First-principles data

monoclinic ordered Ba₀.₂₅Sr₂.₇₅Fe₂O₆ (C2/m) was studied in r2SCAN+U, where its α_V/3 (r2SCAN+U, full QHA, 300 K) equals 12.5 ×10⁻⁶ K⁻¹ and its percentage of the positive CTE contribution offset by negative-Grüneisen modes at 300 K (r2SCAN+U) equals 0.00 %.